Computed values

r²SCAN+rVV10 predicts that the LaPt2(110)/aluminum arsenide (110) interface (remark: this method failed a lab check: work of separation) has an interface separation energy of 1.94 J/m^2.

r2SCAN gives Sc4Sb2N (I4/mmm) a shear elastic modulus of 47.4 GPa, a Young's modulus E of 121 GPa, a Poisson ratio of 0.28, a density of 5.16 g/cm^3, a bulk modulus (K) of 92.0 GPa and a universal anisotropy factor A_U of 0.84.

r²SCAN+rVV10 with HSE06 band edges gives a Rb antisite on the Cs site in InRbCs2P2 (Ibam) (in the growth that favours it most) a defect formation energy at the valence band maximum (q = +2) of 0.72 eV, a defect formation energy at the valence band maximum (q = 0) of 0.05 eV and a defect formation energy at the valence band maximum (q = -1) of 2.21 eV.

r2SCAN predicts that SrLi4P2 (R-3m) has a bulk modulus B_0 of 44 GPa.